DFT results

* K(NH3)2NH2 (C2221), (100) surface, ending in 2 H over 2 H, N, 2 H, 2 N, 2 H and 2 K: r2SCAN+rVV10 offset of occupied surface levels above the VB edge 0.46 eV, half the trace of the surface stress tensor (tensile positive) 0.3 N/m
* ClCrO₃Rb (P2₁/c), (101̄) facet, top layer Cl, then half a plane of O and CrO: r2SCAN offset of occupied surface levels above the VB edge 0.16 eV, half the trace of the surface stress tensor (tensile positive) 0.2 N/m
* strontium copper vanadium oxide (SrCuV₂O₇) (Pnma), (100) facet, top layer O, then O and V: r2SCAN offset of occupied surface levels above the VB edge 0.36 eV, half the trace of the surface stress tensor (tensile positive) 0.9 N/m
* Zn2HfO4 (C2/m), (201) surface, ending in O over Zn: r2SCAN offset of occupied surface levels above the VB edge 0.68 eV, half the trace of the surface stress tensor (tensile positive) 1.3 N/m
* Ba₂CaH₆O₁₆P₄ (P2₁/c), (011) facet, top layer BaHO₂, then HO: r2SCAN offset of occupied surface levels above the VB edge 0.20 eV, offset of the empty surface band minimum below the bulk CBM 0.46 eV, half the trace of the surface stress tensor (tensile positive) 0.6 N/m
* lanthanum zinc oxide (La₂ZnO₄) (C2/m), (010) facet, top layer La₂ZnO₄, then La₂ZnO₄: r2SCAN offset of occupied surface levels above the VB edge 0.12 eV, offset of the empty surface band minimum below the bulk CBM 0.18 eV, half the trace of the surface stress tensor (tensile positive) 0.8 N/m
* cubic perovskite CsF₃Sr, (110) facet, top layer half a plane of F, then CsSrF: r2SCAN offset of occupied surface levels above the VB edge 0.72 eV, offset of the empty surface band minimum below the bulk CBM 0.23 eV, half the trace of the surface stress tensor (tensile positive) 0.2 N/m
* K4HgAs2 (R-3m), (10-14) surface, ending in K over As: r2SCAN+rVV10 offset of occupied surface levels above the VB edge 0.17 eV, half the trace of the surface stress tensor (tensile positive) 0.3 N/m